Formula; Symmetry; System; Theory; Remark; Result
Sn₃TeS₈; R3̄m; free carriers (electrons); r2SCAN with spin–orbit coupling; The undoped crystal's own electrons and holes change the coefficient by 10 μV/K or more up to 10¹⁸ per cm³ at 600 K and up to 10¹⁹ at 900 K, and the second set's often at heavier doping and lower temperature too. Those values hang on the gap, and on giving electrons and holes the same relaxation time. r2SCAN usually makes a gap too narrow. HSE06 gives these bands a gap of 0.96 eV; "peak τ-scaled power factor σS²/τ at 300 K 5.7 ×10¹⁰ W/(m K² s); peak τ-scaled power factor σS²/τ at 600 K 16 ×10¹⁰ W/(m K² s); peak τ-scaled power factor σS²/τ at 900 K 28 ×10¹⁰ W/(m K² s)"
SrIr₅Ge₃; Pnma; -; DFT (r2SCAN); -; net spin moment 0.00 μB/atom
ZnCo₄O₈; C2/m; evaluated at temperature T = 600 K; r2SCAN+U; -; "phonon frequency at 50% of cumulative κ_lat (grain size 100 nm) 193 cm-1; phonon frequency at 90% of cumulative κ_lat (grain size 100 nm) 387 cm-1"
Zr2FeSi2; C2/m; -1% uniaxial strain along [001]; DFT (LDA); -; computed energy band gap 0.00 eV
Sc₃Pd₅In; P6₃/mcm; -; DFT (r2SCAN); -; electronic density of states at the Fermi level N(EF) 0.45 per eV per atom
SrCaPt2Ge2Si4; Amm2; -; DFT (PBEsol); -; bulk modulus 102 GPa
La₂CoGaC; P4/mmm; -; DFT (r2SCAN); -; "PDOS(EF) of lanthanum 5d orbitals per eV per atom of La 0.42; PDOS(EF) of lanthanum 4f orbitals per eV per atom of La 0.077; PDOS(EF) of cobalt 3d orbitals per eV per atom of Co 0.42; PDOS(EF) of gallium 4s orbitals per eV per atom of Ga 0.036; PDOS(EF) of gallium 4p orbitals per eV per atom of Ga 0.50; PDOS(EF) of carbon 2p orbitals per eV per atom of C 0.11"
Na6TiBr8; R-3m; -; r2SCAN+U+rVV10; -; "NV (300 K) 6.7e+20 cm⁻³; energy separation to the next valence band of the same spin 0.00 eV; E_VBM − E_VBM(opposite spin) 2.36 eV"
LaCo₈Si₅; I4/mcm; -; DFT (r2SCAN); -; "distance between nearest cobalt atoms 2.31 Å; shortest Co–Si bond length 2.31 Å; shortest La–Si bond length 3.18 Å"
Si2ON2; Cmc21; Mg on Si's site; hybrid DFT (HSE06); -; "zero-phonon transition energy for electron capture by the q = -1 defect 4.73 eV; Franck-Condon shift dFC for capture of an electron by a center of charge -1 1.13 eV; average phonon energy for electron capture in charge state -1 96 meV; lower bound on the electron–phonon coupling strength (Huang–Rhys S) for electron capture at defect charge -1 11.8; classical electron capture barrier for charge state -1 2.86 eV; emission peak energy for radiative electron capture in charge state -1 3.60 eV"
Pb₄O(PO₄)₂; P2₁/c; -; r2SCAN with spin–orbit coupling; -; band gap Eg including spin-orbit coupling (r2SCAN) 3.46 eV
La₃Sn₄Bi; I4/mcm; -; DFT (r2SCAN); -; "Re εr at 633 nm wavelength 3.6; imaginary permittivity ε″ at 633 nm 21"
Mg₅In₆; P1̄; -; DFT (r2SCAN); -; shortest Mg–In bond length 3.07 Å
ordered Cs₀.₇₅Li₀.₂₅Sn; Cmcm; -; DFT (r2SCAN); -; V/N 41.5 Å^3/atom
CdAl2O4; P21/m; +2% biaxial strain in the (001) plane, other dimensions held; DFT (r2SCAN); doubtful: a control may not isolate what it is meant to, or may not be quite as described; "smallest first-neighbour distance of cadmium 2.323 Å; first-shell Cd bond distance (max.) 2.521 Å"
D024 HfPt3; P63/mmc; -; DFT (r2SCAN); -; "elastic modulus c11 417 GPa; elastic modulus c12 176 GPa; elastic modulus c13 161 GPa; elastic modulus c33 428 GPa; elastic modulus c44 98.3 GPa"
Ru₂NiAl₃; P4/mmm; using the Ru₂RhAl₃ cell parameters; AM05; -; density of states N(E) averaged over approximately EF ± 0.2 eV 0.590 states/eV per atom
C₄H₉Br₂NO₂; P2₁2₁2₁; -; r2SCAN+rVV10; -; "average Bader charge of C 0.59 e; average Bader charge of H 0.23 e; average Bader charge of O -1.20 e; average Bader charge of N -1.15 e; average Bader charge of Br -0.44 e"
Zr₅Ti₇O₂₄; P2; -; DFT (r2SCAN); -; "n-type DOS effective mass 8.7 m_0; effective density of states in the conduction band at 300 K 6.4e+20 cm⁻³; energy separation to the next conduction band 0.00 eV; mh* 2.1 m_0; mdh* 2.0 m_0; NV (300 K) 6.9e+19 cm⁻³"
PbPt₂O₆; Pbcn; -; hybrid DFT (HSE06); -; computed energy band gap 1.72 eV
ScNiCuAl; P3̄m1; -; DFT (LDA); -; density of states N(E) averaged over approximately EF ± 0.2 eV 0.627 states/eV per atom
Mg₄Ti₃O₁₀; Pbca; (100) slab; DFT (r2SCAN); -; valence band maximum below the vacuum level 7.07 eV
Pb2SnS3; Pmmn; -; DFT (r2SCAN); -; "a-axis length 4.191 Å; b-axis lattice constant 12.56 Å; unit-cell parameter c 6.021 Å; mass per unit volume 6.596 g/cc; ⟨dNN⟩ 2.780 Å"
ZnF₂·2H₂O; C2/m; -; r2SCAN+rVV10; -; "average Bader charge of Zn 1.50 e; average Bader charge of O -1.27 e; average Bader charge of H 0.65 e; average Bader charge of F -0.79 e"